When normal spinel Mg2O4Sn is calculated with MACE-MPA-0 (machine-learned potential), the cell volume V is 650.8 Å³ and the number of formula units Z is 8.

We ran DFT (PBEsol) on ordered Cd0.5Zn0.5SnO2 in Cmmm and found that its cell volume V is 226.1 Å³, its number of atoms in the cell is 16 and its volume per atom is 14.13 Å³.

We ran DFT (PBEsol) on CNRb in R3m and found that its cell volume V (hexagonal axes, 9 atoms) is 189.0 Å³.

When BaBr6SnSr in P42nm is calculated with r2SCAN+rVV10, the cell volume V (Z = 2) is 714.4 Å³.

When Al3CuNi3 in R3m is calculated with DFT (PBEsol), the cell volume V (hexagonal axes, 21 atoms) is 261.2 Å³ and the volume per atom is 12.44 Å³.

We ran DFT (PBEsol) on Ta5V2 in I4/mmm and found that its cell volume V is 229.7 Å³ and its number of formula units Z is 2.

When Hg2MnO6Ti in P4/mmm is calculated with DFT (PBE), the cell volume V (10 atoms) is 115.2 Å³.

When Rb2Cr2SnSe6 in C2/m is calculated with r2SCAN+rVV10, the cell volume V is 598.0 Å³, the number of formula units Z is 2 and the volume per atom is 27.18 Å³.

We ran PET-OMat-S (machine-learned potential) on Ag6InSn in Fm-3m and found that its cell volume V is 614.7 Å³ and its number of atoms in the cell is 32.

When CsNO2 in Amm2 is calculated with r2SCAN+rVV10, the cell volume V is 157.0 Å³ and the number of formula units Z is 2.

We ran CHGNet 0.3.0 (machine-learned potential) on full-Heusler Pd2ScSn and found that its cell volume V is 287.3 Å³ and its number of atoms in the cell is 16.

We ran r2SCAN+D4 on As2Bi4Te3 in P-3m1 and found that its cell volume V (Z = 1) is 286.0 Å³.

When Hf2O7Sm2 pyrochlore is calculated with r2SCAN+D3(BJ), the cell volume V is 1175 Å³, the number of formula units Z is 8 and the volume per atom is 13.35 Å³.

We ran DFT (r2SCAN) on MgPd2Zn2Zr2 in C2/m and found that its cell volume V is 243.3 Å³ and its number of formula units Z is 2.

We ran DFT (PBEsol) on Cu2LaSi2 in I4/mmm and found that its cell volume V (Z = 2) is 165.8 Å³ and its volume per atom is 16.58 Å³.

We ran hybrid DFT (HSE06) on Ca3Lu2Ta2Mo3O20 in C2/c and found that its cell volume V (120 atoms) is 1511 Å³ and its volume per atom is 12.59 Å³.

We ran optB88-vdW on AlGaSeTe3Zn in P1 and found that its cell volume V (Z = 1) is 209.0 Å³ and its volume per atom is 29.85 Å³.

When CaSiZn in P63/mmc is calculated with DFT (r2SCAN), the cell volume V is 126.2 Å³ and the number of formula units Z is 2.

We ran DFT (r2SCAN) on Al2OsTi in F-43m and found that its cell volume V (Z = 4) is 229.6 Å³ and its volume per atom is 14.35 Å³.

When HfSe2 in P63mc is calculated with r2SCAN+rVV10+SOC, the cell volume V (Z = 2) is 153.2 Å³.

We ran r2SCAN+rVV10 on Bi2O5Sn2 in P21 and found that its cell volume V is 1231 Å³, its number of atoms in the cell is 72 and its volume per atom is 17.10 Å³.

When S3SeTe3Y4 in C2 is calculated with DFT (r2SCAN), the cell volume V is 626.4 Å³, the number of atoms in the cell is 22 and the volume per atom is 28.47 Å³.

When NZr2 in I41/amd is calculated with mBEEF, the cell volume V (Z = 4) is 194.7 Å³.

When As2CaCu6 in P4/mmm is calculated with CHGNet 0.3.0 (machine-learned potential) (remark: doubtful: it relaxed to a cell whose proportions differ from the given one's by over 8%), the cell volume V is 137.6 Å³ and the number of atoms in the cell is 9.